Compound; Symmetry; Theory; Elastic stiffness constant C11 [GPa]; Elastic stiffness constant C12 [GPa]; Elastic stiffness constant C13 [GPa]; Elastic stiffness constant C33 [GPa]; Elastic stiffness constant C44 [GPa]
Ba3TiIr2O9; P63/mmc; DFT-r2SCAN; 243; 107; 97.8; 271; 57.3